Calculations on 211 MAX phase Hf$_2$AlC with r2SCAN meta-GGA yield a total magnetic moment of 0.00 μB/formula unit.

Calculations on LiCl [#194] with DFT (PBE) yield a total magnetic moment of 0.00 μB/formula unit.

Calculations on ScHf$_2$Sb [#131] with DFT (PBEsol) yield a total magnetic moment of 0.00 μB/formula unit.

Calculations on MgBeCu2F8 [P-1] with WC (remark: another spin order may be lower) yield a total magnetic moment of 2.00 μB/formula unit.

With r2SCAN meta-GGA, we obtain for LiAl2VN4 [I-42m] a total magnetic moment of 0.00 μB/formula unit.

Calculations on U$_2$CoPtPb [#26] with DFT-LDA (remark: another spin order may be lower) yield a total magnetic moment of 2.38 μB/formula unit.

Calculations on Mn$_2$WO$_6$ [#150] with r2SCAN+U (remark: the magnetic order is undecided) yield a total magnetic moment of 8.00 μB/formula unit.

With r2SCAN meta-GGA, we obtain for Al4Si3N8 [P3m1] a total magnetic moment of 0.00 μB/formula unit.

Calculations on PuSb [P4/mmm] with DFT-LDA (remark: other calculations of this phase find no net moment) yield a total magnetic moment of 5.63 μB/formula unit.

Calculations on Fe$_6$Co$_2$Pt [#71] with r2SCAN meta-GGA (remark: another spin order may be lower) yield a total magnetic moment of 21.47 μB/formula unit.

Calculations on RaAc$_{11}$Sb$_4$Te$_8$ [#123] with r2SCAN+rVV10 yield a total magnetic moment of 0.00 μB/formula unit.

Calculations on Ta$_3$Ni$_3$B$_2$P [#189] with DFT (PBE) yield a total magnetic moment of 0.00 μB/formula unit.

With r2SCAN+rVV10, we obtain for BeSnF$_4$ [#8] a total magnetic moment of 0.00 μB/formula unit.

Calculations on MnBC [#187] with DFT (PBE) (remark: another spin order may be lower) yield a total magnetic moment of 3.53 μB/formula unit.

With r2SCAN+U, we obtain for CaCo$_3$V$_4$O$_{12}$ [#148] (remark: the magnetic order is undecided) a total magnetic moment of 7.0 μB/formula unit.

Calculations on Fe$_{17}$O$_{25}$ [#12] with r2SCAN+U yield a total magnetic moment of 0.00 μB/formula unit.